DFT results

1. CMgN2 in R-3m: DFT-PBEsol hole effective mass mh* harmonically averaged over directions 1.171 m0
2. COV2 in R-3m: DFT-PBE net spin moment 0.0 μB per atom
3. AsCuNa2 in Cmcm: DFT-PBE crystal density 3.58 g/cm3, ΔE vs. competing phases -32 meV per atom, energy of cohesion 2.54 eV per atom
4. NaCl-type CaSe, uniaxial [001] strain of +2.25%, laterally clamped: DFT-PBEsol nearest-neighbor distance averaged over all atoms 2.934 Å, shortest Ca–X distance (X in the first shell) 2.934 Å, first-shell Ca bond distance (max.) 3.000 Å
5. Ba3Hg10In in Immm: r²SCAN+rVV10 spin polarization P of the electric current (P < 0 for minority spin) 0.0 %, RMS Fermi velocity vF,rms 4.72 10⁵ m/s, minimum directional plasma frequency 2.54 eV, resistivity × mean free path (ρλ) 28.4 10⁻¹⁶ Ω m², ρλ along the best axis 23.3 10⁻¹⁶ Ω m², resistivity times electron mean free path along the axis where the product is largest 37.8 10⁻¹⁶ Ω m²
6. AlH3 in R-3c, at 10 GPa: DFT-PBEsol θD from the mean sound velocity 1040 K
7. F6NaRb2Tl in Fm-3m: DFT-r2SCAN (remark: without LO-TO splitting) highest Γ-point phonon frequency 491 1/cm
8. Al3InP4 in P-4m2: DFT-HSE06 calculated minimum vertical band gap 2.279 eV
9. Fe2Ge in Pbcm: DFT-r2SCAN V/N 13 A^3/atom
10. Cl2InTl in Pmmn: r²SCAN+rVV10 maximum eigenvalue of the hole effective-mass tensor 2.32 m0, vertical energy spacing from the valence band edge to the next band below 0.07 eV, minimum energy separation to the next conduction band for states near the CBM 0.08 eV, minimum splitting between the top two valence bands near the VBM 0.00 eV, avg. intralayer hole eff. mass 0.34 m0
11. Cl3Zr in P-1: r²SCAN+rVV10 crystal density 3.31 g/cm3, ΔE vs. competing phases 22 meV per atom; vs observed: Cl3Zr (hexagonal): density 3 g/cm³
12. C4Ta3Ti in Pm-3m: DFT-PBE (remark: doubtful) DOS within ~0.2 eV of EF 0.295 states/eV per atom
13. AlK5O4 in Pmmn, NSP calculation: DFT-r2SCAN calculated direct gap Eg^dir 2.37 eV
14. AlCs2S4Sc in C2/c, gap: HSE06, wavelength: 589, thickness: 500: an independent-particle absorption spectrum (r²SCAN, shifted to HSE06's gap) calculated optical absorption edge minus bandgap 0.14 eV, n(589 nm) 2.03, optical birefringence at 589 nm 0.024
15. NaO3Ru in Pnma: DFT-r2SCAN calculated direct gap Eg^dir 0.38 eV
16. Mn2O4V in Imma, double counting: following, kelvin: 600: PBEsol+DMFT at 600 K magnetic-ion contribution to the states at the poorer edge of that gap 84 %